Simulation summary

1. TiNiGe (P31m, #157), neutral vacant Ge site (next to 6 Ni and 3 Ti), 27-atom supercell, referenced to the pure elements: HSE (remark: doubtful: it includes the strain energy of another functional's geometry) defect formation enthalpy ΔH_f 2.71 eV